Simulation summary

Ir5CuZn6 in Cmmm was studied in r²SCAN, where its product of resistivity and electron mean free path along the least favourable axis equals 15.7 ×10⁻¹⁶ Ω m².
Within r²SCAN, tetragonal La2Mg3 intermetallic in P4/mmm is found to have a saturation magnetization of 0.001 T and a spin polarization P at the Fermi energy of -6 %.
Al substituting for Mg (site 2 of 3) in Ba2Mg4GaSn3 in C222 (1 in 12) was studied in r²SCAN, where its lattice parameter a equals 6.805 Å, its cell length b equals 6.868 Å, its lattice parameter c equals 12.08 Å, its average distance from the impurity site to the 4 nearest atoms equals 2.849 Å and its volume change per atom equals -0.990 %.
Within r2SCAN and r2SCAN+rVV10, orthorhombic CsCaI3 in Pnma is found to have a static dielectric constant of 6.8.
Holes in Cd4BeTe5 in I-4 was studied in r2SCAN with spin–orbit coupling, where its Seebeck coefficient (1e+18 cm⁻³ doping, 600 K) equals 566 μV/K, its Seebeck coefficient (1e+19 cm⁻³ doping, 600 K) equals 370 μV/K, its Seebeck coefficient (1e+20 cm⁻³ doping, 600 K) equals 185 μV/K and its Seebeck coefficient (1e+21 cm⁻³ doping, 600 K) equals 62 μV/K.
Within r²SCAN, La2SbTe in Cmme is found to have an average DOS within approximately ±0.4 eV of the Fermi level of 0.494 states/eV per atom, a G_VRH of 30.32 GPa, a Young's modulus (Voigt–Reuss–Hill average) of 77.13 GPa, an isotropic Poisson ratio (VRH) of 0.272, a polycrystalline longitudinal sound velocity of 3.923 km s⁻¹ and a speed of sound (shear waves, polycrystal) of 2.195 km s⁻¹.
Within r2SCAN+U, triclinic Li4Ni3Ti3Sb2O16 in P1 is found to have a ρ of 4.84 g/cm3.
Within r2SCAN+rVV10, monoclinic rubidium thallium bromide (RbTl2Br4) in P2/m is found to have a rubidium electric field gradient (Vzz) of -2.89 ×10²¹ V/m², a (Vxx − Vyy)/Vzz at the Rb site of 0.42, a Rb NQCC (absolute value) of 9.34 MHz and a Rb NQR frequency ν_NQR (highest line) of 4.81 MHz.